First-principles data

* Ba2YNi3O7 (space group Pmmm): r2SCAN+U unit cell volume 172.6 Å³, number of atoms in the cell 13
* KAg2BN2 (space group I4/mmm): PET-OMat-S (machine-learned potential) unit cell volume (Z = 2) 186.0 Å³
* chalcopyrite CuGaTe2 (space group I-42d): DFT (LDA) unit cell volume (16 atoms) 417.0 Å³
* InGa2As3 (space group Cmc21): PET-MAD-S 1.6 (machine-learned potential) unit cell volume 591.2 Å³, number of formula units Z 4
* GeSn2N4 (space group P21/m): DFT-PBEsol unit cell volume 212.1 Å³, number of formula units Z 2
* yttrium titanium nitride (YTi4N5) (space group P63/mmc): DFT (r2SCAN) unit cell volume (20 atoms) 206.2 Å³
* gallium scandium nitride (GaSc3N4) (space group P-43m): DFT-PBE unit cell volume 112.1 Å³, number of formula units Z 1
* ThCs2Br2I4 (space group C2/m): DFT-PBEsol unit cell volume 784.9 Å³, number of formula units Z 2, volume per atom 43.60 Å³
* Al2NP (space group R3m): TM unit cell volume (hexagonal axes) 178.1 Å³, number of formula units Z 3
* MnFeZnAl3 intermetallic (space group I4/mmm): hybrid DFT (HSE06) (remark: doubtful: it relaxed to a cell whose proportions differ from the given one's by over 8%) unit cell volume 349.9 Å³, number of formula units Z 4, volume per atom 14.58 Å³
* Zn3Cd2S4Se (space group Imm2): hybrid DFT (HSE06) unit cell volume 453.4 Å³, number of formula units Z 2
* AgIn3Te4 (space group P-4m2): r2SCAN+rVV10 unit cell volume (8 atoms) 298.2 Å³
* gold cadmium aluminum sulfide (AuCd2AlS4) (space group I-42m): DFT (r2SCAN) unit cell volume 368.4 Å³, number of atoms in the cell 16
* Cu2V3SbP6O24 (space group P1): r2SCAN+U unit cell volume 446.4 Å³, number of formula units Z 1
* strontium calcium hafnium oxide (SrCaHf2O6) (space group R3): PBE0 unit cell volume (hexagonal axes, 30 atoms) 401.7 Å³
* Ba5BeIr4O18 (space group P1): DFT (r2SCAN) unit cell volume 429.2 Å³, number of atoms in the cell 28, volume per atom 15.33 Å³
* CoAu2Sn4 intermetallic (space group P-1): DFT (r2SCAN) unit cell volume 151.2 Å³, number of atoms in the cell 7
* CsCl-type InLa: DFT-PBEsol unit cell volume 58.99 Å³, number of atoms in the cell 2
* metacinnabar (mercury sulfide): DFT-PBEsol unit cell volume (Z = 4) 203.7 Å³, volume per atom 25.47 Å³
* indium gallium phosphide (InGa2P3) (space group Imm2): PET-MAD-S 1.6 (machine-learned potential) unit cell volume 263.2 Å³, number of atoms in the cell 12, volume per atom 21.93 Å³
* RbK2Tl2Cl5 (space group Immm): r2SCAN+rVV10 unit cell volume 639.0 Å³, number of atoms in the cell 20
* Sc2GaAlN4 (space group P4/mmm): DFT-PBEsol unit cell volume 81.36 Å³, number of formula units Z 1
* scandium bromide (space group Pm-3m): DFT (LDA) unit cell volume (4 atoms) 137.3 Å³, volume per atom 34.34 Å³
* In4BP3Sb2 (space group Cm): PET-OMat-S+D3(BJ) (machine-learned potential) unit cell volume 501.7 Å³, number of atoms in the cell 20
* RbTaCl6 (space group F-43m): r2SCAN+rVV10 unit cell volume 964.5 Å³, number of formula units Z 4
* indium gallium nitride (InGa3N4) (space group R3m): hybrid DFT (HSE06) unit cell volume (hexagonal axes) 296.6 Å³, number of formula units Z 3
* lanthanum lutetium aluminum oxide (LaLuAl2O6) (space group P4/mmm): hybrid DFT (HSE06) unit cell volume 102.8 Å³, number of formula units Z 1
* Zn2Au3AgMg2Sr2 (space group C2): MACE-MPA-0 (machine-learned potential) unit cell volume 458.4 Å³, number of atoms in the cell 20
* TiRu (space group P4/mmm): PET-OMat-S (machine-learned potential) unit cell volume (Z = 1) 29.24 Å³
* In4ClBr3 (space group Cmmm): DFT-PBE unit cell volume (16 atoms) 495.6 Å³, volume per atom 30.98 Å³
* La3B2N3 (space group P2/m): DFT (r2SCAN) unit cell volume 127.1 Å³, number of formula units Z 1, volume per atom 15.89 Å³
* CoLiCs2C6N6 (space group Fm-3m): hybrid DFT (HSE06) unit cell volume (64 atoms) 1168 Å³, volume per atom 18.25 Å³